Simulation summary

* hexagonal As2 Ca1 In2 (space group P6_3/mmc): DFT-PBE unit cell volume 276.4 Å³, number of formula units Z 2
* tetragonal Si1 Sr1 (space group I4_1/acd): DFT (r2SCAN) unit cell volume 895.7 Å³, number of atoms in the cell 32
* trigonal Ba1 O1 S1 Zn1 (space group P3m1): PET-OMAD-S+D3(BJ) (machine-learned potential) unit cell volume 81.16 Å³, number of atoms in the cell 4, volume per atom 20.29 Å³
* trigonal Hg1 S2 Zn1 (space group P3m1): Stillinger-Weber (force field) unit cell volume 89.26 Å³, number of formula units Z 1
* Li6MgCl8 Suzuki phase: MACE-MPA-0 (machine-learned potential) unit cell volume 1120 Å³, number of atoms in the cell 60
* triclinic As1 O11 Se1 U1 V1 (space group P-1): r²SCAN+D4 unit cell volume (30 atoms) 481.8 Å³, volume per atom 16.06 Å³
* orthorhombic Cd1 Pb1 Se4 Sn2 (space group Pmmm): r²SCAN+rVV10 unit cell volume (Z = 1) 210.1 Å³
* orthorhombic O1 Ti5 (space group Immm): DFT (r2SCAN) unit cell volume 178.4 Å³, number of atoms in the cell 12
* cubic Mn1 Ru2 V1 (space group Fm-3m): DFT (r2SCAN) unit cell volume (16 atoms) 214.7 Å³, volume per atom 13.42 Å³
* cubic F6 W1 Y1 (space group Fm-3m): SevenNet-0 (machine-learned potential) unit cell volume 636.6 Å³, number of formula units Z 4, volume per atom 19.89 Å³
* PClO3 (space group P21): vdW-DF3-opt2 unit cell volume 154.2 Å³, number of formula units Z 2
* orthorhombic Cl4 Cs1 K1 Pd1 (space group Pmmm): DFT-PBEsol unit cell volume (Z = 1) 226.0 Å³, volume per atom 32.29 Å³
* Sc8SnSb5 (space group I-4): r²SCAN+rVV10 unit cell volume 654.9 Å³, number of atoms in the cell 28, volume per atom 23.39 Å³
* Nb2CSn MAX phase (space group P63/mmc): DFT (r2SCAN) unit cell volume 127.4 Å³, number of atoms in the cell 8
* epsilon-TaN (space group P-62m): DFT-PBEsol unit cell volume (6 atoms) 67.28 Å³
* AgTaO3 (space group Pm-3m): DFT-PBEsol unit cell volume (Z = 1) 61.98 Å³
* orthorhombic ordered CaLaSb0.75As0.25 (space group Amm2): DFT (r2SCAN) unit cell volume (24 atoms) 745.7 Å³
* tetragonal Ir3 Mn1 V2 (space group P4/mmm): PET-OMat-S (machine-learned potential) unit cell volume 84.71 Å³, number of atoms in the cell 6
* rhombohedral Al2 S3 (space group R-3): CHGNet 0.3.0 (machine-learned potential) unit cell volume (hexagonal axes, Z = 6) 531.2 Å³
* La2GaNiO6 (space group R-3): HISS unit cell volume (hexagonal axes, Z = 3) 342.9 Å³, volume per atom 11.43 Å³
* orthorhombic B2 Be2 O5 (space group Ima2): DFT (r2SCAN) unit cell volume (Z = 4) 302.8 Å³
* tetragonal Nb4 W5 (space group I4/mmm): PET-OMat-S (machine-learned potential) unit cell volume 306.2 Å³, number of formula units Z 2, volume per atom 17.01 Å³
* triclinic Ag1 O13 Ti2 V6 (space group P1): PBE+U unit cell volume (22 atoms) 257.2 Å³
* Bi4CrCo3O12 (space group R3): PBE+U unit cell volume (hexagonal axes, 60 atoms) 765.6 Å³, volume per atom 12.76 Å³